Ba2CaYTe4 (P2/m) was studied in r2SCAN+rVV10, where its resistivity × MFP, worst axis equals 40.9 ×10⁻¹⁶ Ω m².
Within r2SCAN+rVV10, ZrSnBi (P4/nmm) is found to have a resistivity × MFP, worst axis of 54.2 ×10⁻¹⁶ Ω m².
Within r²SCAN, Ti6MnRh5 (Cmmm) is found to have a resistivity × MFP, worst axis of 13.7 ×10⁻¹⁶ Ω m² and a current spin polarization of 13 %.
Ca2In6Ga (Cmmm) was studied in r²SCAN, where its resistivity × MFP, worst axis equals 16.6 ×10⁻¹⁶ Ω m².
Within r²SCAN, Ca7In3O2 (Cmmm) is found to have a resistivity × MFP, worst axis of 106 ×10⁻¹⁶ Ω m² and a current spin polarization of -14 %.
TiAl3-type Pd3Tl (I4/mmm) was studied in r²SCAN, where its resistivity × MFP, worst axis equals 13.2 ×10⁻¹⁶ Ω m².
Within r2SCAN+rVV10, NiPSe4 (C2/m) is found to have a resistivity × MFP, worst axis of 41.6 ×10⁻¹⁶ Ω m².
Within r²SCAN, Sc3CuIn2 (P4/mmm) is found to have a resistivity × MFP, worst axis of 73.6 ×10⁻¹⁶ Ω m².